Task: estimate the DFT (PBE) result for CsCl-type OsSi.
Answer: volumetric mass density 14.00 g/cc, cohesive energy of the solid 6.81 eV/atom and N(EF) 0.15 per eV per atom
Experiment gives it a density of 13.98 g/cm³ (CsCl type).

Task: estimate the r²SCAN+rVV10 result for TlScS2 (space group P63/mmc, No. 194).
Answer: net spin moment 0.00 μB per atom

Task: estimate the r2SCAN meta-GGA result for D022 TaGa3 (species: O2).
Answer: energy release (−ΔE) on reactive uptake of O2 7.99 eV per molecule and O2 mass uptake (step 1) 10.3 %

Q: What does r²SCAN+D3(BJ) give for 2H-SnS2 (space group P-3m1) (-0.5% biaxial strain in the (0001) plane)?
A: The atomic volume is 22.7 Å³ per atom.

Q: What does r2SCAN meta-GGA give for Hf3Pd2 (space group I4/mmm, No. 139) (spin-unpolarized)?
A: The K0 is 135 GPa.

Q: What does DFT-LDA give for a nanosheet of GeBi2Te4 (space group R3m, No. 160) (1-layer)?
A: The cleavage energy is 0.33 J m-2.

Q: What does derived from our DFT code (HSE06) and from r²SCAN's bands fitted to HSE06's (with spin-orbit coupling) give for Pb2TiGeO6 (space group I4mm, No. 107) (temperature: 300, bands: hse06, carriers: holes, doping: 19)?
A: The theoretical Eg^SOC is 3.23 eV.

Q: What does PBE+D3(BJ) give for a nanosheet of W3S4Se2 (space group Cm, No. 8) (2L)?
A: The cleavage energy is 0.60 J m-2.

Task: estimate the r²SCAN+rVV10 result for KCu3O4 (space group P4/mmm, No. 123).
Answer: volumetric mass density 4.43 g/cc, energy relative to competing phases 49 meV/atom and cohesive energy of the solid 4.03 eV/atom

Task: estimate the HSE06 hybrid DFT result for Cs2LaIO6 (space group R-3m, No. 166).
Answer: theoretical Eg (direct) 4.13 eV

Task: estimate the r2SCAN meta-GGA result for LiBeNbO3 (space group P3m1, No. 156).
Answer: net spin moment 0.00 μB per atom

Task: estimate the rev-vdW-DF2 result for WP4 (space group C2/c, No. 15).
Answer: net spin moment 0.00 μB per atom

Q: What does r2SCAN meta-GGA give for HfTi2 (space group P6/mmm, No. 191)?
A: The formation enthalpy is -0.02 eV/atom.

Q: What does r2SCAN meta-GGA give for TaCo2Ni (space group P4/mmm, No. 123)?
A: The formation enthalpy is -0.17 eV/atom.

Q: What does DFT (PBE) give for Na3AlP2 (space group Ibam)?
A: The volumetric mass density is 1.91 g/cc, the energy relative to competing phases is -68 meV/atom and the cohesive energy of the solid is 2.81 eV/atom.
In the lab, it shows a density of 1.94 g/cm³ (orthorhombic, X-ray density).

Q: What does r2SCAN meta-GGA give for Mg5Pb (space group R-3m, No. 166)?
A: The atomic volume is 24.4 Å³ per atom.

Q: What does PBE+SOC give for AlB2-type NbB2 (space group P6/mmm, No. 191) ((11-20) biaxial strain, ε = +1%)?
A: The theoretical E_gap is 0.00 eV.
In the lab, unstrained NbB2 (AlB2 type, P6/mmm) shows a band gap of 0 eV (a metal, no gap).

Task: estimate the r2SCAN meta-GGA result for Li3AlF6 (space group R3, No. 146).
Answer: volumetric mass density 2.93 g/cc and cohesive energy of the solid 4.83 eV/atom

Q: What does HSE06 hybrid DFT give for Pb2ZnTe3 (space group R3m)?
A: The theoretical Eg (direct) is 1.25 eV.

Q: What does VASP (PBEsol with hybrid band edges) give for BP:Be (N_Be = 10^18.45 cm⁻³, T_growth = 1100 °C, anion share = 1)?
A: The log10 of the hole concentration in cm⁻³ is 18.18, the log10 of the compensating charge density in e/cm³ is 16.12 and the dopant chemical potential relative to saturation is 0.0836 eV.

Task: estimate the r2SCAN meta-GGA result for Y3InSb4O16 (space group P2, No. 3).
Answer: theoretical Eg^SOC 2.87 eV

Q: What does r²SCAN+rVV10 give for K2Ag2SnS4 (space group Fddd, No. 70)?
A: The formation enthalpy is -0.78 eV/atom.

Task: estimate the r2SCAN meta-GGA result for CsMo3Se3 (space group P63/m).
Answer: net spin moment 0.00 μB per atom

Q: What does r2SCAN meta-GGA give for half-Heusler HfNiSn (space group F-43m)?
A: The wavenumber of the lowest-lying optical phonon at the Brillouin zone centre (negative if imaginary) is 172.3 cm^-1.